Compound, Space group, System, Method, Remark, Result
Hf₂ZnN (hafnium zinc nitride), R-3m, "(0001) in-plane biaxial strain of +2.4%, no out-of-plane cell relaxation", r2SCAN+D3(BJ)-ATM, doubtful, mean Fermi velocity ⟨vF⟩ 5.017 10⁵ m/s
intermetallic VRh₃, Pm-3m, "(001) in-plane biaxial strain of +1.6%, no out-of-plane cell relaxation", PBEsol+SOC, -, mean Fermi velocity ⟨vF⟩ 4.511 10⁵ m/s
intermetallic WNiCoCu, F-43m, in the WRhCoCu lattice, DFT (PBEsol), -, mean Fermi velocity ⟨vF⟩ 2.222 10⁵ m/s; spin polarisation of the electronic states near the Fermi level -18.03 %
hcp Ta, P63/mmc, -, rMS-RPBEl, doubtful, mean Fermi velocity ⟨vF⟩ 4.651 10⁵ m/s
Ba2IrCu, R3m, at 0.5 GPa, SOGGA11, doubtful, mean Fermi velocity ⟨vF⟩ 2.330 10⁵ m/s
intermetallic Hf₂ZnCd, P4/mmm, -, DFT-LDA, -, mean Fermi velocity ⟨vF⟩ 3.722 10⁵ m/s
Cu3Au-type Pt₃Ti, -, "ε_[110] = -3%, uniaxial", LAK, -, "mean Fermi velocity ⟨vF⟩ 2.777 10⁵ m/s; energy relative to the unstrained structure 14.10 meV atom⁻¹; σ (uniaxial, tension positive) -10.66 GPa"
intermetallic YbPt, Pm-3m, -, AM05, -, mean Fermi velocity ⟨vF⟩ 0.383 10⁵ m/s
intermetallic NbAg₂, Immm, -, HISS, doubtful, mean Fermi velocity ⟨vF⟩ 5.511 10⁵ m/s
NbZrN2, P-6m2, -, DFT (PBEsol), doubtful, mean Fermi velocity ⟨vF⟩ 4.323 10⁵ m/s